Task: estimate the MACE-MPA-0+D3(BJ) (machine-learned potential) result for CaBiAlO4 in C2/m.
Answer: volume per atom 15.5 Å^3/atom

Q: What does r2SCAN+rVV10 with HSE06 band edges give for Ag(001) on YAlO3(100) (orthorhombic perovskite structure)?
A: The Ec − EF at the interface is 3.18 eV.

Task: estimate the r2SCAN+rVV10 result for triclinic C10H26Cl2N6NiO8 in P-1.
Answer: magnetic moment at the Ni site 1.69 Bohr magnetons

Task: estimate the r²SCAN result for olivine-type NaGdGeO4 (temperature: 600 K).
Answer: ω at 50% κph accumulation 51 cm^-1 and ω at 90% κph accumulation 153 cm^-1

Task: estimate the r2SCAN+U shifted to the HSE06 gap result for orthorhombic NaCrU2O8 in Cmmm.
Answer: direct absorption onset at α = 1 μm⁻¹ 3.21 eV, calculated absorption onset relative to the band gap 0.17 eV, direct absorption onset at α = 10 μm⁻¹ 3.98 eV, direct-transition absorption coefficient α(589 nm) 0.00 per μm and maximum theoretical PV efficiency for a 0.5-micrometer-thick absorber (direct absorption only) 2.5 %

Task: estimate the a dielectric-dependent hybrid + SOC result for a La0.5Y0.5ScO3/AgNbO3 heterostructure, (001) orientation, at the in-plane lattice constant of SrTiO3 (remark: this method failed a lab check: barrier for electrons).
Answer: barrier height for electrons going from the first layer to the second layer -3.308 eV

Task: estimate the HSE result for monoclinic Rb2PbSi2O7 in C2/c.
Answer: calculated minimum direct energy gap 3.72 eV, calculated energy gap including spin-orbit interaction 3.74 eV and calculated SOC-corrected minimum direct gap 3.74 eV

Q: What does r2SCAN + SOC give for orthorhombic YHfCo10 in Pmmm?
A: The magnetocrystalline anisotropy energy per unit volume is 2.80 MJ/m³, the magnetocrystalline anisotropy energy is 0.28 meV per magnetic atom, the anisotropy field Ba is 6.3 T, the magnetic hardness parameter is 1.68, the theoretical (BH)_max is 249 kJ/m³ and the spin part of the magnetisation is 1.12 T.